Simulation summary

r2SCAN+rVV10 predicts that cubic Ga4SbAs3 [P-43m, no. 215] (calculated at 300 K) has a median heat-carrier MFP of 240 nm, a κ-weighted median phonon speed of 2.5 km/s and a median heat-carrier lifetime of 110 ps.

r²SCAN gives tetragonal Mg4IrPd3 [P4/mmm, no. 123] a C11 of 145 GPa, a C12 of 115 GPa, a C13 of 85.9 GPa, a C33 of 182 GPa, a C44 of 67.2 GPa and a C66 of 77.2 GPa.

r²SCAN predicts that triclinic ZnTaO3 [P-1, no. 2] has an E_form of -2.39 eV atom⁻¹.

HSE06 gives hexagonal PtAg5 (10-10) [P-62m, no. 189] (4.3 Å thick film) (remark: doubtful: it includes the strain energy of another functional's geometry) an E_surf of 0.90 J m-2.

r²SCAN gives orthorhombic Fe3Ni2Rh [Cmmm, no. 65] a number of 3d electrons per iron atom in filled states of 6.6, a centroid of the occupied Fe 3d PDOS (E_F = 0) of -3.14 eV, a number of 3d electrons per nickel atom in filled states of 8.8, a centroid of the occupied Ni 3d PDOS (E_F = 0) of -2.37 eV, a number of 4d electrons per rhodium atom in filled states of 8.4 and a centroid of the occupied Rh 4d PDOS (E_F = 0) of -2.84 eV.

PBEsol predicts that orthorhombic Hf2ZrVN4 [Pmmm, no. 47] has a Poisson's ratio (Hill) of 0.260, a polycrystalline P-wave velocity of 6.816 km/s, a speed of sound (shear waves, polycrystal) of 3.883 km/s and a Debye temperature (elastic) of 581.0 K.

r2SCAN+D3(BJ) predicts that Li2HfCl6 [R-3] (-3% uniaxial strain along [11-20], other dimensions held) has a ΔE vs. the undeformed cell of 3.508 meV/atom and a σ (uniaxial, tension positive) of -1.761 GPa.

r²SCAN gives monoclinic Ag8Au3 [C2/m, no. 12] a calculated E_gap of 0.00 eV.

r2SCAN with HSE06 band edges gives titanium substituting for niobium in triclinic Li8Nb2O9 [P-1, no. 2] (2i site at (0.14, 0.12, 0.86)) (remark: further charges may be stable) a ZPL of the conduction-band-to-defect transition (initial charge state 0) of 3.85 eV.

r2SCAN+rVV10 predicts that the MgB4(001)/TiO2(101) (P4_2/mnm) interface, coincidence cell 3 has a work of interfacial separation of 2.48 J m-2, a minimum distance across the interface d_min of 1.44 Å and an interface dipole Δ of -0.797 eV.

r²SCAN gives tetragonal BaRu2Ga2C [P4/mmm, no. 123] a principal component of the electric field gradient at the carbon site of 3.62 ×10²¹ V/m² and an EFG asymmetry parameter η at the C site of 0.00.

r2SCAN+rVV10 shifted to the HSE06 gap gives hexagonal UHCl2 [P6_3/mmc, no. 194] a long-wavelength refractive index of 2.05, an electronic part of the relative permittivity (ε_el) of 4.19, a real refractive index (589 nm) of 2.15, an optical birefringence (λ → ∞) of 0.217, a Δn at 589 nm of 0.299 and a direct-transition absorption onset at α = 1 × 10⁴ cm⁻¹ of 2.71 eV.